Simulation summary

CaZn3Al2 (#191) by DFT-r2SCAN => energy above the ground-state hull 92 meV/atom, atomisation energy per atom 2.49 eV atom⁻¹, DOS(E_F) 0.29 per eV per atom, γ_bare 4.08 mJ/(mol K²), volumetric mass density 4.51 g/cm³
Sc2Zn2Sn (P4/mbm) by DFT-r2SCAN => energy above the ground-state hull 39 meV/atom, atomisation energy per atom 3.35 eV atom⁻¹, DOS(E_F) 0.36 per eV per atom, γ_bare 4.20 mJ/(mol K²), volumetric mass density 5.79 g/cm³, formation enthalpy with spin-orbit coupling -0.497 eV atom⁻¹
Mn3Pd6Zn (P-1) by DFT-r2SCAN => energy above the ground-state hull 23 meV/atom, atomisation energy per atom 4.07 eV atom⁻¹, DOS(E_F) 0.33 per eV per atom, γ_bare 7.7 mJ/(mol K²), volumetric mass density 9.82 g/cm³
AuGeTe3 (C2/m) by r2SCAN+rVV10 => energy above the ground-state hull 67 meV/atom, atomisation energy per atom 3.08 eV atom⁻¹, DOS(E_F) 0.28 per eV per atom, γ_bare 3.35 mJ/(mol K²), volumetric mass density 7.07 g/cm³, formation enthalpy with spin-orbit coupling 0.001 eV atom⁻¹
BaAu4Zn6 (#187) by DFT-r2SCAN => energy above the ground-state hull 45 meV/atom, atomisation energy per atom 2.59 eV atom⁻¹, DOS(E_F) 0.45 per eV per atom, γ_bare 11.6 mJ/(mol K²), volumetric mass density 10.65 g/cm³, formation enthalpy with spin-orbit coupling -0.373 eV atom⁻¹
Ag5Zn4Sn (#123) by DFT-r2SCAN => energy above the ground-state hull 59 meV/atom, atomisation energy per atom 2.33 eV atom⁻¹, DOS(E_F) 0.26 per eV per atom, γ_bare 6.2 mJ/(mol K²), volumetric mass density 9.06 g/cm³, formation enthalpy with spin-orbit coupling 0.019 eV atom⁻¹
PtBi4 (I41/a) by r2SCAN+rVV10 => energy above the ground-state hull 116 meV/atom, atomisation energy per atom 3.31 eV atom⁻¹, DOS(E_F) 0.46 per eV per atom, γ_bare 5.45 mJ/(mol K²), volumetric mass density 11.93 g/cm³, formation enthalpy with spin-orbit coupling 0.010 eV atom⁻¹
PtGa5 (#140) by DFT-r2SCAN => energy above the ground-state hull 25 meV/atom, atomisation energy per atom 3.61 eV atom⁻¹, DOS(E_F) 0.13 per eV per atom, γ_bare 1.86 mJ/(mol K²), volumetric mass density 8.78 g/cm³, formation enthalpy with spin-orbit coupling -0.291 eV atom⁻¹
Ca2MgSn8 (#123) by DFT-r2SCAN => energy above the ground-state hull 105 meV/atom, atomisation energy per atom 3.13 eV atom⁻¹, DOS(E_F) 0.41 per eV per atom, γ_bare 10.8 mJ/(mol K²), volumetric mass density 5.89 g/cm³, formation enthalpy with spin-orbit coupling -0.228 eV atom⁻¹
Mg5AgIn6 (#71) by DFT-r2SCAN => energy above the ground-state hull 20 meV/atom, atomisation energy per atom 2.27 eV atom⁻¹, DOS(E_F) 0.36 per eV per atom, γ_bare 10.1 mJ/(mol K²), volumetric mass density 5.72 g/cm³
CuNiMnSe4 (#74) by DFT-r2SCAN => energy above the ground-state hull 18 meV/atom, atomisation energy per atom 3.60 eV atom⁻¹, DOS(E_F) 0.41 per eV per atom, γ_bare 6.72 mJ/(mol K²), volumetric mass density 6.06 g/cm³
Sr2MgPd3Sb4 (#115) by DFT-r2SCAN => energy above the ground-state hull 33 meV/atom, atomisation energy per atom 3.60 eV atom⁻¹, DOS(E_F) 0.36 per eV per atom, γ_bare 8.4 mJ/(mol K²), volumetric mass density 6.88 g/cm³, formation enthalpy with spin-orbit coupling -0.819 eV atom⁻¹
Pd5InSe2 (#139) by r2SCAN+rVV10 => energy above the ground-state hull 22 meV/atom, atomisation energy per atom 4.21 eV atom⁻¹, DOS(E_F) 0.45 per eV per atom, γ_bare 8.48 mJ/(mol K²), volumetric mass density 9.23 g/cm³
Sc3Mg2Pd4 (#164) by DFT-r2SCAN => energy above the ground-state hull 71 meV/atom, atomisation energy per atom 4.26 eV atom⁻¹, DOS(E_F) 0.78 per eV per atom, γ_bare 16.47 mJ/(mol K²), volumetric mass density 6.34 g/cm³
CaYSi2 (#38) by DFT-r2SCAN => energy above the ground-state hull 41 meV/atom, atomisation energy per atom 4.60 eV atom⁻¹, DOS(E_F) 0.55 per eV per atom, γ_bare 5.16 mJ/(mol K²), volumetric mass density 3.42 g/cm³
Ca3PdAl3 (#12) by DFT-r2SCAN => energy above the ground-state hull 66 meV/atom, atomisation energy per atom 3.47 eV atom⁻¹, DOS(E_F) 0.54 per eV per atom, γ_bare 8.82 mJ/(mol K²), volumetric mass density 2.92 g/cm³
Ti3Bi (#63) by DFT-r2SCAN => energy above the ground-state hull 37 meV/atom, atomisation energy per atom 4.24 eV atom⁻¹, DOS(E_F) 0.89 per eV per atom, γ_bare 8.40 mJ/(mol K²), formation enthalpy with spin-orbit coupling -0.119 eV atom⁻¹
Mg2CdOsO6 (#146) by DFT-r2SCAN => energy above the ground-state hull 36 meV/atom, atomisation energy per atom 4.83 eV atom⁻¹, DOS(E_F) 0.29 per eV per atom, γ_bare 6.9 mJ/(mol K²), volumetric mass density 6.60 g/cm³, formation enthalpy with spin-orbit coupling -1.866 eV atom⁻¹
Sn2PTe (#166) by r2SCAN+rVV10 => energy above the ground-state hull 64 meV/atom, atomisation energy per atom 3.36 eV atom⁻¹, DOS(E_F) 0.50 per eV per atom, γ_bare 4.72 mJ/(mol K²), volumetric mass density 6.37 g/cm³, formation enthalpy with spin-orbit coupling -0.101 eV atom⁻¹
Pd5In2Sb (#139) by DFT-r2SCAN => energy above the ground-state hull 83 meV/atom, atomisation energy per atom 3.94 eV atom⁻¹, DOS(E_F) 0.42 per eV per atom, γ_bare 7.92 mJ/(mol K²), volumetric mass density 10.79 g/cm³, formation enthalpy with spin-orbit coupling -0.449 eV atom⁻¹
Na2PdAuIn4 (Amm2) by DFT-r2SCAN => energy above the ground-state hull 3 meV/atom, atomisation energy per atom 2.82 eV atom⁻¹, DOS(E_F) 0.36 per eV per atom, γ_bare 6.80 mJ/(mol K²), volumetric mass density 7.43 g/cm³, formation enthalpy with spin-orbit coupling -0.412 eV atom⁻¹
Sr3Pd2Sn7 (#65) by DFT-r2SCAN => energy above the ground-state hull 34 meV/atom, atomisation energy per atom 3.64 eV atom⁻¹, DOS(E_F) 0.45 per eV per atom, γ_bare 12.8 mJ/(mol K²), volumetric mass density 6.68 g/cm³, formation enthalpy with spin-orbit coupling -0.600 eV atom⁻¹
Pd2Cu2Ag3 (Cmmm) by DFT-r2SCAN => energy above the ground-state hull 52 meV/atom, atomisation energy per atom 3.55 eV atom⁻¹, DOS(E_F) 0.30 per eV per atom, γ_bare 4.90 mJ/(mol K²), volumetric mass density 10.5 g/cm³
La10Sb3Se7 (C2/m) by r2SCAN+rVV10 => energy above the ground-state hull 9 meV/atom, atomisation energy per atom 5.52 eV atom⁻¹, DOS(E_F) 0.50 per eV per atom, γ_bare 23.6 mJ/(mol K²), volumetric mass density 6.36 g/cm³, formation enthalpy with spin-orbit coupling -2.045 eV atom⁻¹